K2BaMo2O8 (space group R-3m), +1% uniaxial strain along [1-100] | DFT (r2SCAN) | strain energy Es: 0.209 meV atom⁻¹ | uniaxial stress (+ tensile, − compressive): 0.403 GPa
La4PtSn (space group No. 11) | DFT (r2SCAN) | ρλ along the worst axis: 52.5 ×10⁻¹⁶ Ω m²
Cu2FeF6 (space group P-1) | r2SCAN+U | volumetric mass density: 4.68 g/cm^3 | decomposition energy ΔEd (compound minus competing phases): 18 meV atom⁻¹
film of Ge2Sb2Te5(0001) on Ba4As2O(001) | r2SCAN+rVV10 | work of separation: 0.50 J/m2 | shortest film–substrate distance: 3.52 angstrom | interfacial dipole energy: 1.44 eV
La2OTe2 (space group No. 72) | r2SCAN+rVV10 | rms vibrational amplitude of lanthanum along a single axis at T = 0 K: 0.037 angstrom | rms vibrational amplitude of oxygen along a single axis at T = 0 K: 0.061 angstrom | rms vibrational amplitude of tellurium along a single axis at T = 0 K: 0.040 angstrom
Cs2Se (space group No. 43) | r2SCAN+rVV10 | heat of formation: -1.2 eV atom⁻¹
La2Mn2O3Se2 (space group I4/mmm) | DFT (r2SCAN) | stiffness matrix element C11: 176 GPa | stiffness matrix element C12: 74.7 GPa | stiffness matrix element C13: 51.7 GPa | stiffness matrix element C33: 90.9 GPa | stiffness matrix element C44: 39.6 GPa | stiffness matrix element C66: 64.7 GPa
Na3Y3US8 (space group R-3m) | DFT (r2SCAN) | energy above the hull (EAH): 18 meV atom⁻¹ | crystal binding energy relative to isolated atoms: 5.04 eV atom⁻¹ | volumetric mass density: 3.76 g/cm^3 | energy of formation including the spin-orbit interaction: -2.064 eV atom⁻¹